Q: What does r²SCAN+rVV10 give for Ga4SnSe7 (Pc)?
A: The unit cell volume (Z = 2) is 634.8 Å³.